We ran TM on BaCoLa2 [R-3m, No. 166] and found that its volume of the unit cell (hexagonal axes) is 430.8 Å³ and its number of formula units Z is 3. When AlRu2Y2 [I4/mmm, No. 139] is calculated with r2SCAN, the unit cell volume (10 atoms) is 201.7 Å³.